Task: estimate the r2SCAN meta-GGA result for the barium tungsten oxide BaW4O12 in Im-3m, No. 229.
Answer: mean free path above which phonons carry half of the heat at 300 K (Boltzmann transport, r²SCAN) 37.0 nm and fractional four-phonon contribution to the inverse lifetime of heat-carrying phonons at 300 K from Boltzmann transport theory at the r2SCAN level 8.6 %

Q: What does r2SCAN meta-GGA give for the cerium osmium boride CeOs4B4 in P42/n, No. 86?
A: The mean free path above which phonons carry half of the heat at 300 K (Boltzmann transport, r²SCAN) is 67.7 nm and the fractional four-phonon contribution to the inverse lifetime of heat-carrying phonons at 300 K from Boltzmann transport theory at the r2SCAN level is 3.9 %.